DFT results

At the r2SCAN+rVV10 level, tetragonal CaCsP (P4/nmm) shows a magnetic moment of 0.00 μB per formula unit. According to r2SCAN+rVV10, orthorhombic Ba2BiMnS5 (Cmc21) has a magnetic moment of 0.00 μB per formula unit. At the r2SCAN level, tetragonal CNScZr (P4/mmm) shows a magnetic moment of 0.00 μB per formula unit. According to r2SCAN, rhombohedral dysprosium oxide fluoride (remark: 4f moments left out) has a magnetic moment of 0.00 μB per formula unit. According to r2SCAN+U, triclinic Cu2Mo2O7 (P-1) has a magnetic moment of 0.00 μB per formula unit. According to r2SCAN, monoclinic As3Be2Ge2P (C2) has a magnetic moment of 0.00 μB per formula unit. According to r2SCAN, tetragonal Au4Eu2GaGe3 (P-4m2) (remark: another spin order may be lower) has a magnetic moment of 13.66 μB per formula unit. According to PBEsol, trigonal Co2Fe3Ni (P3m1) (remark: not the ground state) has a magnetic moment of 7.67 μB per formula unit. At the HSE06 level, Hf5CrN6 (C2/m) (remark: not the ground state) shows a magnetic moment of 2.79 μB per formula unit. At the r2SCAN+rVV10 level, triclinic V2O5·3H2O (P1) shows a magnetic moment of 0.00 μB per formula unit. According to PBE+D3, EuVO4 (I41/amd) has a magnetic moment of 6.0 μB per formula unit. At the HSE06 level, trigonal BNbO6Te (P3) shows a magnetic moment of 0.00 μB per formula unit. At the r2SCAN level, LuGe2O5F (Pnma) shows a magnetic moment of 0.00 μB per formula unit. At the PBE level, Lu4Ni2C5 (Pmm2) shows a magnetic moment of 0.00 μB per formula unit. According to HSE06+D3, monoclinic As4F25Fe2H3O2 (C2/m) has a magnetic moment of 0.00 μB per formula unit. At the PBEsol level, cubic Mn3Ni2Si (Fd-3m) shows a magnetic moment of 10.73 μB per formula unit.